DFT results

* Au3Ag8 (C2/m): r2SCAN real part of the dielectric function at 633 nm -17, optical dielectric constant (imaginary part, 633 nm) 2.2